Calculated properties

PbPa2O6 (space group Immm) by DFT (r2SCAN) → cell volume 249.1 Å³, number of atoms in the cell 18